Simulation summary

Calculations on beta-CuCNS in R3m with mBEEF yield a unit-cell volume (hexagonal axes, Z = 3) of 208.0 Å³. With GGA-PBE, we obtain for In3PSb2 in I4/mmm a conventional cell volume of 319.1 Å³ and a number of atoms in the cell of 12. Calculations on InSe2 in C2/m with HSE06+D3 yield a cell volume V of 316.0 Å³ and a number of atoms in the cell of 12. With GGA-PBEsol, we obtain for TaNi2Ru in P4/mmm a unit cell volume (4 atoms) of 50.88 Å³. Calculations on MgHg2Te3 in Cmc21 with BLYP yield a unit-cell volume of 928.7 Å³ and a number of formula units Z of 4. Calculations on Cr2GaC MAX phase with BLYP yield a volume of the conventional unit cell of 93.48 Å³ and a number of formula units Z of 2. Calculations on Ca5Cd2 in C2/c with MACE-MPA-0 (machine-learned potential) (remark: doubtful: it relaxed to a cell whose proportions differ from the given one's by over 8%) yield a unit cell volume (28 atoms) of 987.1 Å³. With r²SCAN, we obtain for CuAl2-type AgIn2 a unit cell volume (Z = 4) of 268.4 Å³. Calculations on W3Cr in Cmmm with SevenNet-l3i5 (machine-learned potential) yield a volume of the unit cell of 121.7 Å³, a number of atoms in the cell of 8 and a volume per atom of 15.21 Å³. With r²SCAN, we obtain for AgAuZn14 in Amm2 a unit-cell volume of 465.6 Å³ and a number of formula units Z of 2. Calculations on Li2AgPSe4 in I-42m with r2SCAN+D4 yield a conventional cell volume (Z = 2) of 365.3 Å³ and a volume per atom of 22.83 Å³. With DFT-LDA, we obtain for B1 MgTe a unit cell volume (Z = 4) of 199.1 Å³.